Computed values

- BaSn(BO3)2 in P312: r²SCAN unit-cell volume 130.3 Å³, number of atoms in the cell 10, volume per atom 13.03 Å³
- Ra2AcTaO6 in P1: r²SCANh unit-cell volume 176.6 Å³, number of atoms in the cell 10
- B3Ru2 in P63/mmc: PET-OMat-S (machine-learned potential) unit-cell volume (Z = 2) 94.55 Å³, volume per atom 9.455 Å³
- ZrRuFeGe in F-43m: PBEsol unit-cell volume (16 atoms) 225.9 Å³
- Mg2N2Sr in Pnma: HSE06 unit-cell volume 279.0 Å³, number of atoms in the cell 20
- Br4Sn in P-43m: r²SCAN+D3(BJ) unit-cell volume (Z = 1) 182.3 Å³, volume per atom 36.46 Å³
- Cs2SnTe4Zn2 in C2/m: PBEsol+U unit-cell volume (18 atoms) 622.7 Å³, volume per atom 34.60 Å³
- Cl4MnRb2 in I4/mmm: r²SCAN+rVV10 unit-cell volume (14 atoms) 398.9 Å³, volume per atom 28.49 Å³
- O4SiSn in Cmmm: PBEsol unit-cell volume 119.1 Å³, number of formula units Z 2
- CaZrNb2O8 in I-4m2: PET-OMAD-S (machine-learned potential) unit-cell volume 328.6 Å³, number of formula units Z 2
- Lu3NiGa2Ge3 in P-62m: r²SCAN unit-cell volume 165.2 Å³, number of atoms in the cell 9
- Ba2MnAlN3 in P-1: r²SCAN unit-cell volume (14 atoms) 254.8 Å³
- BaCaGe4Rh6 in P6/mmm: MS-B86bl unit-cell volume 211.6 Å³, number of formula units Z 1
- Sr3CaH8 in I4/mmm: LDA unit-cell volume 357.9 Å³, number of formula units Z 2
- O2SnZn in P21/m: LDA unit-cell volume 115.0 Å³, number of formula units Z 2, volume per atom 14.37 Å³
- anatase TiO2 in I41/amd: PBE unit-cell volume 140.2 Å³, number of atoms in the cell 12